Computed values

Task: estimate the DFT (r2SCAN) result for SrNbWO<sub>6</sub> [Pmn2<sub>1</sub>].
Answer: E<sub>form</sub> -2.84 eV atom⁻¹

Q: What does r2SCAN+rVV10 give for AlP3N3Cl9 [Pmn21]?
A: The E<sub>form</sub> is -1.03 eV atom⁻¹.

Q: What does DFT (r2SCAN) give for Tl3Cd2SbO6 [C2/m]?
A: The E<sub>form</sub> is -1.15 eV atom⁻¹.

Q: What does DFT (r2SCAN) give for La<sub>2</sub>AgGa<sub>2</sub> [C2/m]?
A: The E<sub>form</sub> is -0.58 eV atom⁻¹.

Task: estimate the DFT (r2SCAN) result for Cs<sub>2</sub>Ba<sub>2</sub>PAs [P4mm].
Answer: E<sub>form</sub> -0.91 eV atom⁻¹

Task: estimate the DFT (r2SCAN) result for TiNbMoGe [P4mm].
Answer: E<sub>form</sub> -0.36 eV atom⁻¹

Task: estimate the DFT (r2SCAN) result for La<sub>5</sub>Ni<sub>6</sub>Al<sub>11</sub> [Cmmm].
Answer: E<sub>form</sub> -0.56 eV atom⁻¹

Task: estimate the DFT (r2SCAN) result for LaCo<sub>2</sub>P<sub>2</sub> [P4/nmm].
Answer: E<sub>form</sub> -0.94 eV atom⁻¹

Task: estimate the r2SCAN+D4 result for C<sub>6</sub>H<sub>6</sub>N<sub>2</sub>O<sub>4</sub>S [Cc].
Answer: E<sub>form</sub> -0.28 eV atom⁻¹

Task: estimate the r2SCAN+rVV10 result for Ti<sub>2</sub>ScN [R-3m].
Answer: E<sub>form</sub> -1.01 eV atom⁻¹

Task: estimate the optB88-vdW result for Rb2WBr6 [Fm-3m] (remark: doubtful: it includes the strain energy of another functional's geometry).
Answer: E<sub>form</sub> -1.43 eV atom⁻¹
Experimentally, Rb2WBr6 (Fm-3m) has a formation enthalpy of -1106 kJ/mol (single crystal, 298 K).

Task: estimate the DFT (r2SCAN) result for Sc<sub>2</sub>Cu<sub>4</sub>Ga<sub>3</sub>Al [P-4m2].
Answer: E<sub>form</sub> -0.38 eV atom⁻¹